Calculated properties

Task: estimate the DFT-r2SCAN result for CaMgZnAl (space group F-43m).
Answer: volume-normalised absorption cross-section of a small spherical particle in water over 400–700 nm 16 μm²/μm³ and volume-normalised absorption cross-section of a small spherical particle in water over 700–1350 nm 3.7 μm²/μm³

Task: estimate the DFT-r2SCAN result for Y$_2$NiSi$_3$ (space group Fmmm, orthorhombic).
Answer: volume-normalised absorption cross-section of a small spherical particle in water over 400–700 nm 13 μm²/μm³ and volume-normalised absorption cross-section of a small spherical particle in water over 700–1350 nm 5.6 μm²/μm³

Q: What does DFT-r2SCAN give for YMg$_4$Cu$_2$ (space group P4$_2$/mnm, tetragonal)?
A: The volume-normalised absorption cross-section of a small spherical particle in water over 400–700 nm is 20 μm²/μm³ and the volume-normalised absorption cross-section of a small spherical particle in water over 700–1350 nm is 3.5 μm²/μm³.

Q: What does DFT-r2SCAN give for CaAgGa$_4$ (space group Cmcm, orthorhombic)?
A: The volume-normalised absorption cross-section of a small spherical particle in water over 400–700 nm is 11 μm²/μm³ and the volume-normalised absorption cross-section of a small spherical particle in water over 700–1350 nm is 2.5 μm²/μm³.

Q: What does DFT-r2SCAN give for CuZnAl (space group P2$_1$/m, monoclinic)?
A: The volume-normalised absorption cross-section of a small spherical particle in water over 400–700 nm is 6.4 μm²/μm³ and the volume-normalised absorption cross-section of a small spherical particle in water over 700–1350 nm is 2.8 μm²/μm³.

Q: What does DFT-r2SCAN give for La3Ni2Ir7 (space group R-3m)?
A: The volume-normalised absorption cross-section of a small spherical particle in water over 400–700 nm is 12 μm²/μm³ and the volume-normalised absorption cross-section of a small spherical particle in water over 700–1350 nm is 2.9 μm²/μm³.

Q: What does r2SCAN+rVV10 give for InGaBi (space group I4mm, tetragonal)?
A: The volume-normalised absorption cross-section of a small spherical particle in water over 400–700 nm is 4.7 μm²/μm³ and the volume-normalised absorption cross-section of a small spherical particle in water over 700–1350 nm is 1.7 μm²/μm³.

Q: What does r2SCAN+rVV10 give for La4BiPS2 (space group P2/m)?
A: The volume-normalised absorption cross-section of a small spherical particle in water over 400–700 nm is 11 μm²/μm³ and the volume-normalised absorption cross-section of a small spherical particle in water over 700–1350 nm is 16 μm²/μm³.

Q: What does DFT-r2SCAN give for DyAgGe (space group P$\bar{6}$2m, hexagonal)?
A: The volume-normalised absorption cross-section of a small spherical particle in water over 400–700 nm is 11 μm²/μm³ and the volume-normalised absorption cross-section of a small spherical particle in water over 700–1350 nm is 3.8 μm²/μm³.

Task: estimate the DFT-r2SCAN result for Sr$_2$CaCu$_2$ (space group P4/mbm, tetragonal).
Answer: volume-normalised absorption cross-section of a small spherical particle in water over 400–700 nm 39 μm²/μm³ and volume-normalised absorption cross-section of a small spherical particle in water over 700–1350 nm 5.4 μm²/μm³

Q: What does DFT-r2SCAN give for PtAgZn$_2$ (space group Fm$\bar{3}$m, cubic)?
A: The volume-normalised absorption cross-section of a small spherical particle in water over 400–700 nm is 37 μm²/μm³ and the volume-normalised absorption cross-section of a small spherical particle in water over 700–1350 nm is 0.98 μm²/μm³.

Task: estimate the DFT-r2SCAN result for YNi3Ga2 (space group P6/mmm).
Answer: volume-normalised absorption cross-section of a small spherical particle in water over 400–700 nm 20 μm²/μm³ and volume-normalised absorption cross-section of a small spherical particle in water over 700–1350 nm 5.2 μm²/μm³